At the r²SCAN level, Cl2 O7 Sm2 Ta2 [C2/m] shows an upper limit of the phonon spectrum of 938 cm-1, a zone-center wavenumber ν_LO of the highest longitudinal mode of 916 cm-1, a centroid of the phonon DOS of 317 cm-1, a Debye temperature from the first moment of the phonon density of states of 607 K, a maximum phonon gap width Δω_max of 0 cm-1 and a zero-point energy of 58.9 meV/atom. At the r²SCAN level, YPd₄Au₈ intermetallic [I4/mmm] shows an average Bader charge of Y of 2.01 e, an average Bader charge of Pd of -0.03 e and an average Bader charge of Au of -0.24 e. At the r2SCAN+rVV10 level, strontium indium phosphide (SrInP) [Pnma] shows a computed E_gap of 0.08 eV. At the r2SCAN shifted to the HSE06 gap level, calcium scandium osmium oxide (Ca₂ScOsO₆) [P2₁/c] shows a computed absorption threshold measured from the band-gap energy of 0.61 eV, a lowest photon energy with direct absorption coefficient α_dir ≥ 10 μm⁻¹ of 2.91 eV, an optical absorption coefficient for vertical transitions at a wavelength of 589 nm of 0.00 per μm and a limiting efficiency of a 0.5-micrometre-thick solar cell based on the direct absorption spectrum of 7.0 %. According to r²SCAN, hafnium cobalt silicide (HfCo₄Si₂) [P4₂/mnm] has an unsigned quadrupole coupling constant (QCC) of Co of 17.3 MHz, a highest Co NQR frequency of 3.71 MHz, a zz component of the Si electric-field-gradient tensor in its principal axis system of -1.18 ×10²¹ V/m² and an EFG asymmetry parameter η at the Si site of 0.34. According to PBEsol+DMFT, cadmium chromium aluminum oxide (Cd₂CrAl₃O₈) [R3̄m] (under +1.12% shear between [112̄0] and [0001]) has a maximum PM-phase persistent d-shell moment of 2.969 Bohr magnetons and a max. d-shell μ_inst of 3.098 Bohr magnetons. According to DD-RSH-CAM, B6 C1 Li1 [Amm2] has a computed largest energy gap near the Fermi level of 2.321 eV and a computed electronic gap between occupied and empty levels of 2.321 eV. According to r2SCAN+rVV10, barium lanthanum aluminum selenide (Ba₂LaAlSe₅) [Cmc2₁] has a b-axis hole mass m_h,b of 0.36 m₀, an a-axis hole mass m_h,a of 2.8 m₀ and an effective hole mass along the crystallographic c axis of 4.0 m₀. At the r²SCAN level, La₃Ni₂Cu₃ intermetallic [Cmcm] shows a La 5d contribution to N(E_F) in states per eV per La atom of 0.96, a La 4f contribution to N(E_F) in states per eV per La atom of 0.084, a Ni 3d contribution to N(E_F) in states per eV per Ni atom of 0.36 and a Cu 3d contribution to N(E_F) in states per eV per Cu atom of 0.084. At the r²SCAN level, AuGa₅ intermetallic [C2/m] shows a g(E_F) of 0.30 per eV per atom. At the r²SCAN level, LaPtGaAl₂ intermetallic [I4mm] shows a reflectance (λ = 450 nm) of 51 %, a reflectance (λ = 550 nm) of 56 %, a reflectance (λ = 633 nm) of 59 % and a reflectance (λ = 650 nm) of 59 %. At the r2SCAN+rVV10 level, CsRb2LiO2 [Pnnm] shows a distance to the convex hull of 52 meV/atom, a cohesive energy of 2.94 eV atom⁻¹ and a crystallographic density D_x of 4.07 g/cm3.